Simulation summary

crystal	space group	system	method	remark	result
CeScSi3	Cmcm	-	r2SCAN	-	partial DOS of Ce 5d states at E_F per eV and Ce atom 0.38; partial DOS of Ce 4f states at E_F per eV and Ce atom 1.50; partial DOS of Sc 3d states at E_F per eV and Sc atom 0.73; partial DOS of Si 3p states at E_F per eV and Si atom 0.17
HfLa2Se5	Pnma	at 300 K	r2SCAN	-	κ_ph 1.3 W/(m K); phonon thermal conductivity of the isotopically pure crystal 1.4 W/(m K); lattice contribution to the thermal conductivity with 100 nm grains 1.1 W/(m K); lattice thermal diffusivity 0.84 mm²/s; volumetric heat capacity at constant volume 1.60 MJ/(m³ K); anharmonic phonon linewidth as a percentage of phonon frequency (weighted by heat capacity) 1.8
Br6CeSc2	C2/m	-	HSE06	-	calculated bandgap 0.55 eV
C9H7P3	P-1	-	r2SCAN	-	electron effective mass m* 1.63 m_e
BKSe3Tl2	P2_1/m	-	r2SCAN+rVV10	-	E above hull 9 meV/atom; cohesion energy 3.48 eV atom⁻¹; density ρ 6.02 g/cm3; SOC-corrected formation energy -0.578 eV atom⁻¹
MgRh2Y2	C2/c	-	r2SCAN	-	reflectivity at 450 nm 52 %; reflectivity at 550 nm 49 %; reflectivity at 633 nm 51 %; reflectivity at 650 nm 51 %
CSV2	P6_3/mmc	-	r2SCAN	-	near-Fermi-level density of states (DOS, window half-width ≈ 0.2 eV) 0.648 states/eV per atom; Hill shear modulus 113.2 GPa; Young's modulus (Voigt–Reuss–Hill average) 286.4 GPa; elastic constant C11 330.8 GPa; elastic constant C12 102.7 GPa; elastic constant C13 156.9 GPa
α-Mn-type Re24Ti5	-	-	r2SCAN	-	reflectivity at 450 nm 57 %; reflectivity at 550 nm 62 %; reflectivity at 633 nm 62 %; reflectivity at 650 nm 62 %
C6H11N9O10	P21	C 1s core level	HSE06	-	core-level binding energy referenced to the VBM 284.36 eV
Al2C3N6	R-3c	native aluminum interstitial	r2SCAN with HSE06 band edges	-	ε(+/-) − E_v 3.03 eV; E_c − ε(+/-) 1.15 eV
cubic SrTiO3	Pm-3m	Fe on Sr's site	r2SCAN with HSE06 band edges	The perfect crystal gains by a distortion that a defect or a carrier set off in another calculation, so it is probably unstable at 0 K, and these numbers are for the undistorted form	unpaired electron number in the q = +2 state 4; unpaired electron number in the q = +1 state 5; unpaired electron number in the q = 0 state 4; unpaired electron number in the q = -1 state 3
Br6CaKNp	P-31c	-	r2SCAN+U	-	E above hull 24 meV/atom; density ρ 3.84 g/cm3
Ac4Ce3LaN8	R-3m	-	r2SCAN	-	partial DOS of La 5d states at E_F per eV and La atom 0.21; partial DOS of La 4f states at E_F per eV and La atom 0.031; partial DOS of Ce 5d states at E_F per eV and Ce atom 0.20; partial DOS of Ce 4f states at E_F per eV and Ce atom 2.53; partial DOS of Ac 6d states at E_F per eV and Ac atom 0.33; partial DOS of Ac 5f states at E_F per eV and Ac atom 0.042
CrLiO4Rb2	Fddd	-	r2SCAN+U shifted to the HSE06 gap	-	RI at 589 nm (along a) 1.76; index of refraction for b-polarized light (589 nm) 1.75; refractive index at 589 nm for light polarized along c 1.74
Cl3HPb	P-1	-	r2SCAN+rVV10	-	electric field gradient V_zz at Pb -12.0 ×10²¹ V/m²; EFG asymmetry parameter η at the Pb site 0.70; electric field gradient V_zz at H 1.75 ×10²¹ V/m²; EFG asymmetry parameter η at the H site 0.02; absolute value of the nuclear quadrupole coupling constant of hydrogen 0.121 MHz; H NQR frequency ν_NQR (highest line) 0.091 MHz
(0 1 0) Ca2NbO6Rh surface	P2_1/c	outermost layer a half layer of O, subsurface a half layer of O, Ca, O, RhNb, O, Ca, 2 O, 2 O and Ca, from the bulk band edges	HSE06	-	surface electron affinity 4.34 eV
NpO8P2Pb	R-3	-	r2SCAN+U	-	average volume per atom 13.2 Å3/atom
FrAmW2O8	P-1	-	r2SCAN+U	-	E above hull 15 meV/atom; density ρ 9.14 g/cm3
(1 0 0) AuBa2Se surface	Cmcm	11.3 Å film	vdW-DF3-opt2	-	E_vac − E_F 2.78 eV
CuGaSTe	Cc	-	r2SCAN	signs depend on the cell's orientation	r23 (electronic contribution) -3.49 pm/V; r42 (electronic contribution) -3.39 pm/V; r51 (electronic contribution) 3.16 pm/V; r13 (electronic contribution) 3.27 pm/V; r53 (electronic contribution) 1.68 pm/V; r31 (electronic contribution) 1.68 pm/V
AuSiF6	P-1	-	r2SCAN	-	calculated bandgap 1.62 eV
β-hafnium nitride iodide	-	-	HSE06 + spin-orbit coupling	-	intrinsic Seebeck coefficient at 900 K with DOS scattering 515 μV K⁻¹
NbPdTi2	P4/mmm	-	r2SCAN	-	reflection dip wavelength λ_dip 390 nm; reflectance at the dip minimum 52 %
RbS3Si	P-1	-	r2SCAN+rVV10 shifted to the HSE06 gap	-	n(0) 2.17; high-frequency dielectric constant ε_∞ 4.70; refractive index at 589 nm 2.26; Δn (long-wavelength limit) 0.378; birefringence at a wavelength of 589 nm 0.461; constringence 17